Computed values

At the LDA (VWN) level, rock-salt titanium(IV) carbide [Fm-3m, #225] shows an average DOS within approximately ±0.4 eV of the Fermi level of 0.167 states/eV per atom.

At the r2SCAN+rVV10 and r2SCAN level, Cu2MgSnTe4 [I-42m, #121] shows a highest longitudinal piezoelectric constant e of 0.05 C m⁻², a longitudinal piezoelectric d constant maximised over direction of 1.0 pC/N, a max. shear d coefficient of 2.6 pC/N, an absolute value of the hydrostatic piezoelectric charge coefficient of 0.0 pC/N, a maximum longitudinal piezoelectric voltage coefficient of 8.1 mV m/N and a highest electromechanical coupling constant K² (thickness mode) of 0.0 %.

According to HSE06, Sr4CuAg3Zn2 [Cm, #8] has an average DOS within approximately ±0.2 eV of the Fermi level of 0.455 states/eV per atom.

At the r²SCAN level, Sr2ZrPd3Sb4 [P-4m2] shows a free-carrier plasma energy without interband screening of 3.28 eV, a minimum principal-axis bare plasma energy ħω_p,min of 0.89 eV, a lowest plasmon energy ħω_pl of 13.54 eV, a solar energy absorption of an opaque layer of 53 %, a visible light transmittance of a 10 nm film of 36 % and a width of the hyperbolic region of 0.77 eV.

At the r2SCAN+U level, Sr6CoRu2O12 [C2/m, #12] shows a spacing between the uppermost valence band and the next one of like spin of 0.00 eV.

According to r²SCAN, SrNi5P2 [C2/m, #12] has a B0 of 125 GPa.

According to r2SCAN+rVV10, TlBiI4 [C2/c, #15] has a cell volume per atom of 44.2 Å³ per atom.

According to HSEsol, a two-dimensional crystal of VTeSe4 [C2/m, #12] (1-layer slab) (remark: doubtful) has a calculated band-gap energy of 0.32 eV.

According to r²SCAN, KHo2CuSe4 [Cmcm, #63] has a B0 of 50 GPa.

According to r²SCAN, Sr4O(SeO3)Se2 [Pm, #6] has a C46 of 1.0 GPa.

At the r2SCAN+U level, Ba2Ni3O8 [C2/m, #12] shows an average Ba vibrational frequency ωav of 110 1/cm, an average Ni vibrational frequency ωav of 345 1/cm and an average O vibrational frequency ωav of 448 1/cm.

At the GGA-PBEsol level, HfZr3Ti3Al [P3m1] shows a cell volume per atom of 19.3 Å³ per atom.